DFT results

With r²SCAN, we obtain for Y2IrPtAl4 (Amm2) a ΔEf of -1.00 eV/atom.

Calculations on TlBa2(OH)7 (C2/c) with r²SCAN yield a mean force-constant self-term for Tl of 239 N/m, a mean force-constant self-term for Ba of 99 N/m, a mean force-constant self-term for O of 320 N/m and a mean force-constant self-term for H of 264 N/m.